1. Cs5BiMo4O16 (C2/c, #15), N atom occupying an O lattice site (N_O), site 8f at 0.19 0.37 0.26: r²SCAN with HSE06 band edges transition level above valence band (0/-1) 1.78 eV, transition level below conduction band (0/-1) 3.09 eV
2. BaFeAsO (P4/nmm, #129): r2SCAN site moments (O) 0.33 μB
3. MgCr2HfS6 (R3, #146): r2SCAN electron density of states mass 1.9 m_e, effective density of conduction states at 300 K 6.6e+19 per cm³, distance to the next conduction band of its spin 0.35 eV, distance to the conduction bottom of the other spin 0.70 eV, hole mass 2.7 m_e, hole density of states mass 1.7 m_e
4. film of lanthanum oxyselenide (0001) (P-3m1) on molybdenum ditelluride (0001) (P63/mmc): r²SCAN+rVV10 with HSE06 band edges valence offset (film less substrate) 0.200 eV, conduction offset (film less substrate) 2.25 eV
5. LaCu3AlTc3O12 (R-3, #148): HSE06 calculated least direct gap 2.60 eV, density 6.73 g/cm³, energy above competing phases 3 meV/atom
6. NiRhPd (I4mm, #107): r2SCAN permittivity at 633 nm (ε1) -20, permittivity at 633 nm (ε2) 25
7. La2Co2Si (R-3m, #166): r²SCAN+rVV10 volume 23 Å³ per atom
8. Zn4SnGeO8 (C2/m, #12): HSE06 calculated smallest direct gap 3.023 eV, median energy of the optical transitions 11.51 eV
9. TiPd3Zn (C2/c, #15): r2SCAN colour CIELAB (L*) 77, colour CIELAB (a*) 3, colour CIELAB (b*) -1, colour CIELAB (C*) 3
10. In4NAs3 (Amm2, #38): r2SCAN density 5.837 g/cm³, mean distance to the nearest neighbour 2.412 Å, lattice constant a 4.107 Å, lattice constant b 8.281 Å, lattice constant c 11.68 Å, mean distance from the In site to its first shell of neighbours 2.430 Å
11. BiNS2F6 (Cmmm, #65): r²SCAN+D3(BJ) (remark: doubtful: two programs disagree under rev-vdW-DF2) hole mass (harmonic mean over directions) 1.202 m_e
12. Sc5AgS8 (F-43m, #216): LDA hole mass (harmonic mean over directions) 0.791 m_e